Crystal	Space group	Functional	Result
MnThNb2O8	C2	r²SCAN+U	unit cell volume 300.7 Å³; number of formula units Z 2; volume per atom 12.53 Å³
NiCdIn8	C222, orthorhombic	PBEsol	unit cell volume 475.9 Å³; number of atoms in the cell 20
WRuPdSi3	Pmm2	PBEsol	unit cell volume (6 atoms) 95.21 Å³
Zr3NbC2N2	P-6m2, hexagonal	r²SCAN	unit cell volume 96.55 Å³; number of formula units Z 1
BaSnHf2O6	P4/mmm, tetragonal	PBE+U	unit cell volume 144.9 Å³; number of formula units Z 1; volume per atom 14.49 Å³
TiTaCu2	P-6m2, hexagonal	PBE	unit cell volume 60.80 Å³; number of formula units Z 1; volume per atom 15.20 Å³
K2ZrMoO6	P4/mmm, tetragonal	PBEsol	unit cell volume (10 atoms) 131.6 Å³
monoclinic Cu2GeS3	Cc	r²SCAN+rVV10	unit cell volume 433.2 Å³; number of formula units Z 4; volume per atom 18.05 Å³
TiTaMnIr	F-43m, cubic	MACE-MPA-0 (machine-learned potential)	unit cell volume 235.2 Å³; number of formula units Z 4; volume per atom 14.70 Å³
Ta3NbN4	P-62m, hexagonal	r²SCAN	unit cell volume (24 atoms) 272.9 Å³
Ga2Se5	C2/m, monoclinic	r²SCAN+D3(BJ)	unit cell volume (Z = 2) 347.8 Å³
Li2MgCdP2	P-4m2	PBEsol+D3(BJ)	unit cell volume (6 atoms) 103.9 Å³
FeCo9Pt2	P3m1	EAM (force field)	unit cell volume (Z = 1) 140.3 Å³
Sr2CaTeO6	C2/m	PBEsol	unit cell volume (20 atoms) 276.2 Å³; volume per atom 13.81 Å³
Ca2Cu(PO4)2	P-1, triclinic	r²SCAN	unit cell volume 168.5 Å³; number of formula units Z 1
Ba2TeH2	I4/mmm, tetragonal	SevenNet-0 (machine-learned potential)	unit cell volume 278.8 Å³; number of atoms in the cell 10; volume per atom 27.88 Å³
Sb2PAs	P-4m2, tetragonal	PBE	unit cell volume (Z = 1) 118.3 Å³; volume per atom 29.58 Å³
CuGa3P2Te2	P-4m2, tetragonal	PBEsol	unit cell volume 185.9 Å³; number of formula units Z 1
RaSrCaFeO6	F-43m, cubic	r²SCAN	unit cell volume (40 atoms) 551.8 Å³; volume per atom 13.79 Å³
AgHg2GaTe4	Cm, monoclinic	HSE06+D3	unit cell volume 502.6 Å³; number of atoms in the cell 16
Li3Sn3S8	R-3m	r²SCAN+rVV10	unit cell volume (hexagonal axes, 42 atoms) 873.6 Å³; volume per atom 20.80 Å³
La2FeAlO6	I4/m, tetragonal	MACE-MPA-0 (machine-learned potential)	unit cell volume (20 atoms) 236.2 Å³
InAl4Sb5	R3m, rhombohedral	PBE	unit cell volume (hexagonal axes, 30 atoms) 948.7 Å³
BaPb3Se4	Cmmm, orthorhombic	LDA	unit cell volume (Z = 2) 466.7 Å³; volume per atom 29.17 Å³
monoclinic zirconium(IV) oxide	P21/c, monoclinic	PET-OMAD-S (machine-learned potential)	unit cell volume (12 atoms) 139.3 Å³
RhPt	P4/mmm, tetragonal	rVV10	unit cell volume 30.72 Å³; number of formula units Z 1
NaBe2Ge2	P4/nmm, tetragonal	r²SCAN	unit cell volume 153.4 Å³; number of formula units Z 2; volume per atom 15.34 Å³
antimony arsenide (SbAs)	Pnma, orthorhombic	vdW-DF-cx	unit cell volume 205.9 Å³; number of formula units Z 4
Ti12Mo4N15	Fmm2, orthorhombic	r²SCAN	unit cell volume 1215 Å³; number of atoms in the cell 124
In3Ga5P7Sb	Pm, monoclinic	r²SCAN	unit cell volume (16 atoms) 372.1 Å³
Bi2S3	R-3m	r²SCAN+D4	unit cell volume (hexagonal axes) 1192 Å³; number of formula units Z 9
Sn3SiO8	Immm, orthorhombic	rigid-ion Morse (force field)	unit cell volume (24 atoms) 265.4 Å³